DFT results

| formula | space group | case | measured | theory | remark | result |
|---|---|---|---|---|---|---|
| Au5Sn with Fe on 2 of 20 Au sites and Zn on 1 of 4 Sn sites | - | - | - | r²SCAN | - | volume change on forming from the elements -2.48 %; heat of formation -0.000783 eV/atom; energy above competing phases 0.073 eV/atom |
| ZrNiGe | P21/m | - | - | r²SCAN | - | energy above hull 42 meV/atom; cohesive energy 5.55 eV/atom; states at Fermi level 0.29 per eV per atom; unenhanced Sommerfeld coefficient 2.04 mJ/(mol K²); density 7.94 g/cm³ |
| Ti2Mn2Ir2AlGe | P-4m2 | - | - | PBEsol+DMFT | - | electronic heat capacity coefficient γ 24.688 mJ/(mol K²) |
| CuZn(SO4)2 | P21/c, No. 14 | - | - | r²SCAN | - | isochoric heat capacity (50 K) 35 J/(mol K); isochoric heat capacity (100 K) 89 J/(mol K); isochoric heat capacity (200 K) 155 J/(mol K); isochoric heat capacity (298 K) 196 J/(mol K); isochoric heat capacity (600 K) 257 J/(mol K); isochoric heat capacity (1000 K) 282 J/(mol K) |
| Co3Pd | P-6m2 | on the lattice of Co3Ni | - | PBEsol+DMFT | - | electronic heat capacity coefficient γ 52.64 mJ/(mol K²) |
| CoAs | Pnma | - | standard entropy = 15.4 cal/(mol K) (CoP type, 298 K) | r²SCAN | - | vibrational entropy (50 K) 3.2 J/(mol K); vibrational entropy (100 K) 15.4 J/(mol K); vibrational entropy (200 K) 40.0 J/(mol K); vibrational entropy (298 K) 57.6 J/(mol K); vibrational entropy (600 K) 91.0 J/(mol K); vibrational entropy (1000 K) 116.2 J/(mol K) |
| Sr2MnRh3As4 | P-4m2 | - | - | r²SCAN | - | energy above hull 76 meV/atom; cohesive energy 4.29 eV/atom; states at Fermi level 0.54 per eV per atom; unenhanced Sommerfeld coefficient 12.8 mJ/(mol K²); density 7.25 g/cm³ |
| Ti4W2C3As3 | C2/c | - | - | r²SCAN | - | energy above hull 8 meV/atom; cohesive energy 6.27 eV/atom; states at Fermi level 0.30 per eV per atom; unenhanced Sommerfeld coefficient 8.4 mJ/(mol K²); density 8.59 g/cm³; formation energy with spin-orbit coupling -0.747 eV/atom |
| ScHfZrCu | P4mm, No. 99 | - | - | r²SCAN | - | energy above hull 51 meV/atom; cohesive energy 5.09 eV/atom; states at Fermi level 1.00 per eV per atom; unenhanced Sommerfeld coefficient 9.40 mJ/(mol K²); density 7.74 g/cm³; formation energy with spin-orbit coupling -0.097 eV/atom |
| Pd8PtTe2 | C2/m | - | - | r²SCAN | - | energy above hull 29 meV/atom; cohesive energy 4.10 eV/atom; states at Fermi level 0.59 per eV per atom; unenhanced Sommerfeld coefficient 15.3 mJ/(mol K²); density 11.75 g/cm³; formation energy with spin-orbit coupling -0.179 eV/atom |
| NbRh4Ga3 | Pmma | - | - | r²SCAN | - | energy above hull 44 meV/atom; cohesive energy 5.25 eV/atom; states at Fermi level 0.54 per eV per atom; unenhanced Sommerfeld coefficient 10.16 mJ/(mol K²); density 10.39 g/cm³ |
| Cu2MnGa | Fm-3m | - | - | r²SCAN | - | energy above hull 25 meV/atom; cohesive energy 3.60 eV/atom; states at Fermi level 0.31 per eV per atom; unenhanced Sommerfeld coefficient 2.88 mJ/(mol K²); density 8.09 g/cm³ |
| Ti4CrPd3 | P4/mmm, No. 123 | - | - | PBEsol+DMFT | - | electronic heat capacity coefficient γ 29.480 mJ/(mol K²) |
| amorphous Ti38Zr34Ta28 oxide | - | - | - | r2SCAN+rVV10 | a learned potential made the glass | vibrational entropy at 300 K 2.24 k_B per atom; zero-point energy 72.2 meV/atom |
| Au4MoO4 | P21/c | - | - | PET-MAD, harmonic, at constant volume, on a structure that the potential relaxed and DFT didn't | - | harmonic heat capacity at 298 K by a learned potential 188.1 J/(mol K) |
| Sc5Si3 | I4/mcm | - | Sc5Si3 (P63/mcm): density = 3.299 g/cm³ (X-ray) | r²SCAN | - | energy above hull 66 meV/atom; cohesive energy 5.01 eV/atom; states at Fermi level 0.89 per eV per atom; unenhanced Sommerfeld coefficient 16.72 mJ/(mol K²); density 3.28 g/cm³ |